Simulation summary

Li₂HPSe₄ in P1 / GW (G0W0@r²SCAN) / calculated smallest direct gap 3.398 eV
ordered In₀.₂₅Ga₀.₇₅Te₀.₇₅S₀.₂₅ in P3m1, +2% equibiaxial strain in (0001) / HSE06+D3 / calculated smallest direct gap 0.966 eV / energy relative to the unstrained cell 6.311 meV/atom / mean in-plane stress, positive in tension 1.585 GPa
Ag₂Cu₂TiTe₄ in I4̄2m / r²SCAN0 / calculated smallest direct gap 2.619 eV
TiSHCl in R3m, -1.6% biaxial strain in the (0001) plane / HSE06+D3 / calculated smallest direct gap 2.473 eV / hole mass (harmonic mean over directions) 0.873 m_e / energy relative to the unstrained cell 6.731 meV/atom / mean in-plane stress, positive in tension -4.268 GPa